With HSE06, we obtain for SrAuCuGe2 (space group I-4m2) a unit cell volume (Z = 2) of 201.3 Å³.
Calculations on PdBr$_{2}$ (space group #14) with r2SCAN+rVV10 yield a unit cell volume of 151.7 Å³ and a number of formula units Z of 2.
Calculations on NbC (space group P63/mmc) with PET-OMAD-S (machine-learned potential) yield a unit cell volume of 43.79 Å³, a number of formula units Z of 2 and a volume per atom of 10.95 Å³.
Calculations on InLiK$_{4}$F$_{8}$ (space group #12) with PBE yield a unit cell volume of 492.1 Å³ and a number of atoms in the cell of 28.
Calculations on elpasolite Cs2NaYBr6 (space group Fm-3m) with r²SCAN yield a unit cell volume (Z = 4) of 1458 Å³.
With r²SCAN, we obtain for ZnPd$_{2}$Mn (space group #139) a unit cell volume of 114.8 Å³ and a number of formula units Z of 2.
Calculations on PdMoNb$_{2}$ (space group #123) with vdW-DF3-opt1 yield a unit cell volume (Z = 1) of 65.67 Å³.
Calculations on PbSnSeTe (space group #11) with PET-OMAD-S (machine-learned potential) yield a unit cell volume (Z = 4) of 476.0 Å³.
Calculations on Ga$_{4}$P (space group #215) with rev-vdW-DF2 yield a unit cell volume of 103.3 Å³, a number of formula units Z of 1 and a volume per atom of 20.67 Å³.
With revPBE, we obtain for BeAlSiO4(OH) (space group P21/c) a unit cell volume (36 atoms) of 328.7 Å³.
Calculations on PbAg$_{2}$BeTe$_{4}$ (space group #121) with PBEsol yield a unit cell volume (16 atoms) of 481.3 Å³.
With revPBE+D3, we obtain for CoP$_{2}$ (space group #14) a unit cell volume (Z = 4) of 148.7 Å³.
Calculations on Y$_{5}$Ge$_{3}$ (space group #193) with r²SCAN yield a unit cell volume (16 atoms) of 402.7 Å³.
With r2SCAN+rVV10, we obtain for CdSnSCl2 (space group Cmcm) a unit cell volume (20 atoms) of 492.4 Å³.
Calculations on AlInN2 (space group P3m1) with PBE yield a unit cell volume of 52.96 Å³, a number of formula units Z of 1 and a volume per atom of 13.24 Å³.
Calculations on PtSi (space group P63mc) with PBE yield a unit cell volume (4 atoms) of 78.79 Å³.
With r²SCAN, we obtain for HfNb3Zn (space group I4mm) a unit cell volume of 180.1 Å³, a number of atoms in the cell of 10 and a volume per atom of 18.01 Å³.
With r2SCAN+rVV10, we obtain for PaSb (space group R-3m) a unit cell volume (hexagonal axes, Z = 3) of 178.0 Å³.
Calculations on In$_{5}$PAs$_{4}$ (space group #160) with PBEsol yield a unit cell volume (hexagonal axes) of 829.4 Å³ and a number of formula units Z of 3.
Calculations on Ru$_{2}$CoFeAs$_{8}$ (space group #10) with r²SCAN yield a unit cell volume of 193.1 Å³ and a number of atoms in the cell of 12.
With r²SCAN, we obtain for AlSb (space group #136) a unit cell volume (8 atoms) of 248.5 Å³.
With PBEsol, we obtain for Au$_{8}$SF$_{6}$ (space group #148) a unit cell volume (hexagonal axes) of 711.9 Å³, a number of formula units Z of 3 and a volume per atom of 15.82 Å³.
With r²SCAN, we obtain for LiCa2Pt (space group Fm-3m) a unit cell volume (16 atoms) of 366.1 Å³.
Calculations on IrRhYSi$_{2}$ (space group #129) with r²SCAN yield a unit cell volume of 163.2 Å³ and a number of atoms in the cell of 10.